Simulation summary

[DFT-PBEsol] Nb3VAu4Al4 (space group C2/m): E_form = -0.30 eV atom⁻¹
[phonons at Γ and the response to a field (r2SCAN+rVV10)] Ag2CdGeTe4 (space group I-4), temperature: 300, bands: hse06, carriers: electrons, doping: 19: zero-frequency dielectric constant ε(0) given to AMSET = 13.9, effective polar phonon frequency in energy units = 16 meV
[DFT-r2SCAN] Ge4IrLa2Pd (space group Amm2, orthorhombic): avg. Im ε_inter for λ from 800 to 2500 nm = 27
[r2SCAN+U] BaCu3O12Ti4 (space group Im-3, cubic): antiferromagnetic transition temperature = 11 K, mean-field critical temperature = 15 K, T_CW = -5.1 K, magnon band width = 12 meV, largest spin-wave velocity = 3.2 km/s